{"formula": "MgZn2Te3", "sg": "P3m1", "xc": "DFT-r2SCAN", "lowest zone-centre optic mode frequency (negative when imaginary) [1/cm]": 37.25, "Tr(κL)/3 at 300 K [W/(m·K)]": 10.86, "phonon thermal conductivity perpendicular to the c-axis at 300 K [W/(m·K)]": 11.35, "direction-averaged lattice contribution to the thermal conductivity at 300 K with every element isotopically pure [W/(m·K)]": 11.27}
{"formula": "Mo4 Ta3", "sg": "R3m", "xc": "DFT-PBEsol", "lowest zone-centre optic mode frequency (negative when imaginary) [1/cm]": 130.7, "basal-plane ρe-ph at 300 K [μΩ cm]": 5.591, "ρc (phonon-limited, 300 K) [μΩ cm]": 6.426, "λe-ph": 0.229, "electronic mean free path at T = 300 K [nm]": 16.69}
{"formula": "Cu1 Ta1", "sg": "Cmcm", "xc": "DFT-HSE06", "lowest zone-centre optic mode frequency (negative when imaginary) [1/cm]": 85.31}
{"formula": "Al3 Co1 Ni1 Ru1", "sg": "P4mm", "case": "(110) plane strained biaxially by +1%", "xc": "MACE-MPA-0 (machine-learned potential)", "lowest zone-centre optic mode frequency (negative when imaginary) [1/cm]": 115.7}